PBEsol with spin–orbit coupling gives NbAu2 (P6/mmm) a superconducting transition temperature for μ* = 0.10 of 0.00 K and a superconducting transition temperature for μ* = 0.16 of 0.00 K.